r²SCAN gives tetragonal Al2SiO (space group I-42d) a g(E_F) of 0.053 per eV per atom.

r²SCAN gives monoclinic ZnZr6N3 (space group P2_1/m) a g(E_F) of 0.44 per eV per atom.

r²SCAN gives PrNi2Bi2 (space group P4/nmm) a g(E_F) of 0.43 per eV per atom.

r²SCAN gives hexagonal U2Ni12P7 (space group P-6) a g(E_F) of 0.69 per eV per atom.

r²SCAN gives Ba3InIr2O9 (space group P63/mmc) a g(E_F) of 0.26 per eV per atom.

r2SCAN+rVV10 predicts that orthorhombic CsCdH (space group Cmcm) has a g(E_F) of 0.17 per eV per atom.

r²SCAN predicts that hexagonal Ti2CBi (space group P6_3/mmc) has a g(E_F) of 0.75 per eV per atom.

r²SCAN gives HfTiCoIr (space group F-43m) a g(E_F) of 0.57 per eV per atom.

r²SCAN gives V2W3Mo3 (space group Immm) a g(E_F) of 0.48 per eV per atom.

r²SCAN predicts that cubic ZnInGa (space group F-43m) has a g(E_F) of 0.34 per eV per atom.

r²SCAN predicts that rhombohedral BaSrF2 (space group R-3m) has a g(E_F) of 0.21 per eV per atom.

r²SCAN predicts that orthorhombic Sr8InGa2 (space group Imm2) has a g(E_F) of 0.34 per eV per atom.

r²SCAN predicts that orthorhombic YIrAl (space group Pbcm) has a g(E_F) of 0.57 per eV per atom.

r²SCAN gives Sr2MgCu4Ga3 (space group P-4m2) a g(E_F) of 0.53 per eV per atom.

r²SCAN gives YCu2Zn10 (space group Fmmm) a g(E_F) of 0.31 per eV per atom.

r²SCAN gives monoclinic Ho2Cr2C3 (space group C2/m) a g(E_F) of 0.39 per eV per atom.

r²SCAN predicts that tetragonal La5Si2As (space group I4/mcm) has a g(E_F) of 0.67 per eV per atom.

r²SCAN predicts that rhombohedral Ag2CoSn3Se8 (space group R-3m) has a g(E_F) of 0.20 per eV per atom.

r²SCAN gives tetragonal InGa8 (space group I4/mmm) a g(E_F) of 0.33 per eV per atom.

r²SCAN predicts that orthorhombic Pd2Pt2P (space group Ccc2) has a g(E_F) of 0.55 per eV per atom.

r²SCAN predicts that orthorhombic Y5Sn (space group Cmmm) has a g(E_F) of 0.97 per eV per atom.

r2SCAN+rVV10 gives Sr4MnAs4 (space group P42/nmc) a g(E_F) of 0.25 per eV per atom.

r2SCAN+rVV10 predicts that monoclinic Tl2PuSnSe4 (space group P2/m) has a g(E_F) of 0.40 per eV per atom.

r²SCAN gives tetragonal SrRuIrB2 (space group I-4m2) a g(E_F) of 0.30 per eV per atom.